First-principles data

| Formula | Symmetry | Method | Remark | Result |
|---|---|---|---|---|
| La4Ru4AlGa | C2 | DFT (PBEsol) | - | cell volume V 424.0 Å³; number of atoms in the cell 20 |
| V3P | Pm-3n | DFT (PBEsol) | - | cell volume V 95.33 Å³; number of atoms in the cell 8 |
| WSiC2 | R3m | PET-OMat-S (machine-learned potential) | - | cell volume V (hexagonal axes) 140.5 Å³; number of atoms in the cell 12 |
| IrSb | P63/mmc | DFT (PBEsol) | - | cell volume V (Z = 2) 77.20 Å³; volume per atom 19.30 Å³ |
| beta-pyrochlore CsOs2O6 | - | vdW-DF-cx | - | cell volume V (72 atoms) 1050 Å³ |
| Li2Fe3TeO8 | P6_3mc | DFT (PBE) | - | cell volume V 303.7 Å³; number of formula units Z 2 |
| Sc4Li2Al3Ga | Amm2 | DFT (PBEsol) | - | cell volume V (20 atoms) 389.7 Å³ |
| GaAlS2Se | Cm | HSE12 | - | cell volume V (Z = 2) 232.4 Å³; volume per atom 23.24 Å³ |
| lillianite (Pb3Bi2S6) | - | revPBE | it relaxed far from the starting structure | cell volume V 1218 Å³; number of atoms in the cell 44 |
| Pb2HgF6 | I4/mmm | r²SCAN+rVV10 | - | cell volume V 268.9 Å³; number of formula units Z 2; volume per atom 14.94 Å³ |
| Hg3ZrO2F6 | P-3m1 | r²SCAN+rVV10 | - | cell volume V 214.1 Å³; number of atoms in the cell 12 |
| BaCaAg4Sn4 | Cmmm | vdW-DF2 | - | cell volume V 590.6 Å³; number of formula units Z 2; volume per atom 29.53 Å³ |
| NaAu | Fd-3m | DFT (PBE) | - | cell volume V (16 atoms) 328.7 Å³ |
| CaMg15Ge16AsN31 | P1 | r²SCANh | - | cell volume V (64 atoms) 769.3 Å³; volume per atom 12.02 Å³ |
| HfPd | Pm-3m | DFT (PBEsol) | - | cell volume V 35.30 Å³; number of atoms in the cell 2 |
| ZrNb2N3 | P4/mmm | PET-OMat-S (machine-learned potential) | - | cell volume V (12 atoms) 137.2 Å³ |
| ZnMnS2 | R3m | r2SCAN meta-GGA | - | cell volume V (hexagonal axes, 12 atoms) 245.9 Å³ |
| NbAuMg | P63/mmc | DFT (PBEsol) | - | cell volume V 103.1 Å³; number of atoms in the cell 6 |
| beta-TeI | C2/m | r²SCAN+rVV10 | - | cell volume V (16 atoms) 619.7 Å³ |
| W2SbTe3 | Pmn2_1 | r²SCAN+rVV10 | - | cell volume V 299.0 Å³; number of formula units Z 2 |
| UOsB4 | Cmmm | SevenNet-l3i5 (machine-learned potential) | - | cell volume V (24 atoms) 244.9 Å³ |
| Ba2La2Ag2SeS5 | Cm | MACE-MPA-0 (machine-learned potential) | - | cell volume V (24 atoms) 657.7 Å³ |
| Pb2TiO4 | I4/mmm | MACE-MPA-0 (machine-learned potential) | - | cell volume V 202.8 Å³; number of atoms in the cell 14 |
| Mg3La3Sc3Cd2In | Imm2 | MACE-MPA-0 (machine-learned potential) | - | cell volume V (Z = 2) 640.0 Å³ |